DFT results

With r²SCAN+U+rVV10, we obtain for rhombohedral RbFe(CO3)(SeO3) [R3] a largest atomic moment of 3.99 μB and a lead of parallel spins over the best other order of -22.5 meV per magnetic atom.